Formula, Space group, Method, Remark, Result
RhAg₂CuAl₄, P3m1, DFT-PBEsol, -, unit-cell volume 123.2 Å³; number of formula units Z 1; volume per atom 15.40 Å³
zinc blende GaP, -, DFT (r2SCAN), -, unit-cell volume (Z = 4) 162.1 Å³; volume per atom 20.26 Å³
LaCo₂F₇, P2₁2₁2₁, r2SCAN+U, -, unit cell volume (40 atoms) 537.6 Å³
Na₄SrSe₂I₂, P4/mmm, DFT-PBEsol, -, unit cell volume (Z = 1) 313.7 Å³
PrB6, Pm-3m, hybrid DFT (HSE06), -, cell volume 70.49 Å³; number of formula units Z 1; volume per atom 10.07 Å³
MgHgZnS₃, Imm2, DFT-PBEsol, -, unit cell volume (12 atoms) 267.8 Å³
In2O3, Fdd2, r2SCAN+D3(BJ)-ATM, -, unit-cell volume (40 atoms) 485.4 Å³
RbLiO, P4/nmm, DFT (r2SCAN), -, volume of the conventional unit cell (Z = 2) 118.0 Å³
Mg₂Si, Fm-3m, OFR2, -, cell volume 250.2 Å³; number of formula units Z 4
Rb₂NaAsF₆, Fm-3m, DFT-PBEsol, -, cell volume (40 atoms) 646.9 Å³
ScV2, P6/mmm, DFT-PBEsol, -, cell volume V 47.63 Å³; number of atoms in the cell 3
Sc₂FeCo₃, R-3m, DFT (LDA), doubtful, cell volume V (hexagonal axes) 224.8 Å³; number of formula units Z 3
RuRhGaGe₂, P-4c2, DFT (r2SCAN), -, unit cell volume (Z = 4) 305.4 Å³
Sc₄Ir₂Zn, C2/m, DFT (r2SCAN), -, volume of the conventional unit cell (Z = 2) 266.9 Å³
GaAl₄N₂P₃, I-4m2, DFT (r2SCAN), -, unit cell volume (20 atoms) 315.2 Å³; volume per atom 15.76 Å³
SnSi₃O₈, C2/m, DFT (r2SCAN), -, conventional cell volume 210.3 Å³; number of formula units Z 2
ordered Mg₀.₅Zn₀.₅Be₂N₂, P2/m, DFT (r2SCAN), -, conventional cell volume 76.20 Å³; number of atoms in the cell 10
Ba₃MgBi₂, P4/mmm, DFT-PBE, -, volume of the unit cell 480.8 Å³; number of atoms in the cell 12; volume per atom 40.07 Å³
LiCaBi, Pnma, DFT (r2SCAN), -, volume of the unit cell (12 atoms) 312.0 Å³
ordered Hf₃Nb₃Sn₀.₅Si₁.₅, R-3, MACE-MPA-0 (machine-learned potential), -, "volume of the conventional unit cell (hexagonal axes, 48 atoms) 876.7 Å³; volume per atom 18.27 Å³"
RbSnP, P3m1, DFT (r2SCAN), -, unit cell volume (Z = 1) 95.17 Å³
hcp Cd, P6₃/mmc, revTPSS, -, cell volume 41.94 Å³; number of atoms in the cell 2; volume per atom 20.97 Å³
KNa₂Au₃Sb₂, R-3m, DFT (r2SCAN), -, "cell volume (hexagonal axes, Z = 3) 636.3 Å³"
rhombohedral BaTiO3, R3m, DFT (r2SCAN), -, "unit cell volume (hexagonal axes, Z = 3) 194.9 Å³; volume per atom 12.99 Å³"